TaNi4Al3 (R-3m); r2SCAN; root-mean-square Fermi velocity: 3.39 10⁵ m/s; plasma frequency along a: 3.59 eV; plasma frequency along b: 3.59 eV; plasma frequency along c: 3.61 eV
ordered Zr0.75Ti0.25N (R-3m); r2SCAN; root-mean-square Fermi velocity: 7.66 10⁵ m/s; plasma frequency along a: 6.71 eV; plasma frequency along b: 6.71 eV; plasma frequency along c: 6.94 eV